Calculated properties

Calculations on Ag₄Pt₃Pd in No. 21 with HISS yield a volume of the unit cell of 258.8 Å³ and a number of formula units Z of 2.
With r²SCAN, we obtain for Ag₃Sb in No. 59 a unit cell volume (8 atoms) of 155.7 Å³.
Calculations on cubic lead titanium oxide in No. 221 with LDA yield a unit cell volume of 58.78 Å³, a number of atoms in the cell of 5 and a volume per atom of 11.76 Å³.
Calculations on CdI2-type platinum(IV) selenide with rev-vdW-DF2 yield a conventional cell volume (Z = 1) of 61.75 Å³ and a volume per atom of 20.58 Å³.
With LDA, we obtain for AuNi₂W in No. 123 a unit cell volume (4 atoms) of 51.94 Å³.
With r²SCAN, we obtain for Hf₄KSe₈ in No. 166 a volume of the unit cell (hexagonal axes, Z = 3) of 1207 Å³ and a volume per atom of 30.94 Å³.
Calculations on Fe5Ru4Ge3 in I4/mmm with r²SCAN yield a unit cell volume of 306.7 Å³ and a number of formula units Z of 2.
With TM, we obtain for ZrRuFeSi in Imm2 a volume of the unit cell of 110.2 Å³, a number of formula units Z of 2 and a volume per atom of 13.78 Å³.
Calculations on CrBr3 in R-3 with LDA yield a unit-cell volume (hexagonal axes, Z = 6) of 593.6 Å³.
Calculations on In₂CuCe in No. 63 with PBEsol yield a cell volume V of 345.7 Å³ and a number of formula units Z of 4.
Calculations on Th3P4-type La₃Se₄ with HSE06 yield a cell volume V of 744.0 Å³, a number of atoms in the cell of 28 and a volume per atom of 26.57 Å³.
With r2SCAN+rVV10, we obtain for LuPbO₂F in No. 62 a unit cell volume (Z = 4) of 354.2 Å³.
Calculations on TaHfGe in No. 129 with PET-OMat-S (machine-learned potential) yield a volume of the conventional unit cell of 110.7 Å³, a number of formula units Z of 2 and a volume per atom of 18.46 Å³.
Calculations on hcp Pd in P63/mmc with PBEsol yield a unit cell volume (2 atoms) of 29.20 Å³ and a volume per atom of 14.60 Å³.
Calculations on CrNaCsCl₆ in No. 149 with r²SCAN yield a volume of the unit cell of 295.0 Å³ and a number of formula units Z of 1.
Calculations on MnGa2Se4 in I-4 with PBEsol yield a unit cell volume (14 atoms) of 337.5 Å³.
With r²SCAN, we obtain for Pd2PtBi in Pmma a volume of the conventional unit cell of 279.4 Å³ and a number of atoms in the cell of 16.
Calculations on Tl2Ba2CuO6 in I4/mmm with MACE-MPA-0 (machine-learned potential) yield a cell volume of 367.8 Å³ and a number of formula units Z of 2.
With PBEsol, we obtain for Sn2SiGeTe8 in Pmmm a unit-cell volume of 379.8 Å³ and a number of formula units Z of 1.
With r²SCAN, we obtain for Sc₂SbS in No. 166 a cell volume V (hexagonal axes, 12 atoms) of 256.6 Å³ and a volume per atom of 21.39 Å³.
With PBE, we obtain for Sr₂BrClF₂ in No. 51 a unit-cell volume (Z = 2) of 258.7 Å³ and a volume per atom of 21.56 Å³.
With r2SCAN+D4, we obtain for Ti₂GeTe₂ in No. 165 a volume of the conventional unit cell of 1674 Å³ and a number of atoms in the cell of 70.
With revPBE+D3, we obtain for ruthenium metal a cell volume of 26.58 Å³ and a number of atoms in the cell of 2.
Calculations on Pd₂LaBaAs₂O₂ in No. 51 with r²SCAN yield a cell volume V (16 atoms) of 335.2 Å³.